At the r²SCAN+U level, LaMnPoO6 (C2/c) shows a volume of the unit cell of 516.2 Å³, a number of atoms in the cell of 36 and a volume per atom of 14.34 Å³.
According to r²SCAN+D4, HS2O4F3 (P-1) has a volume of the unit cell of 249.2 Å³, a number of formula units Z of 2 and a volume per atom of 12.46 Å³.
According to r2SCAN, NbNi2Cu3Al2 (P3m1) has a volume of the unit cell (Z = 1) of 105.7 Å³.
At the SevenNet-0 (machine-learned potential) level, La4CuAlO8 (C2/m) shows a volume of the unit cell (Z = 2) of 387.8 Å³.
At the r2SCAN level, Ca2MnAs2 (Ibam) shows a volume of the unit cell (20 atoms) of 480.4 Å³.
According to r²SCAN+U, AgCrO4 (P-1) has a volume of the unit cell (12 atoms) of 169.4 Å³ and a volume per atom of 14.12 Å³.
According to r2SCAN, SrMn4P2 (Cmmm) has a volume of the unit cell (14 atoms) of 242.1 Å³.
According to HSE06, RbCd4P2Bi (R-3m) has a volume of the unit cell (hexagonal axes) of 681.9 Å³, a number of atoms in the cell of 24 and a volume per atom of 28.41 Å³.
According to HSE06+D3, Cs4Mg3As2S2 (P2) has a volume of the unit cell (11 atoms) of 325.9 Å³.
At the PET-OMat-S (machine-learned potential) level, BAl3P2As2 (Cmm2) shows a volume of the unit cell of 313.4 Å³, a number of formula units Z of 2 and a volume per atom of 19.59 Å³.
According to r2SCAN, rock-salt RbF (Fm-3m) has a volume of the unit cell (8 atoms) of 179.0 Å³.
At the PET-MAD-S 1.6 (machine-learned potential) level, PdTl2Br4Cl2 (I4/mmm) shows a volume of the unit cell of 519.5 Å³ and a number of atoms in the cell of 18.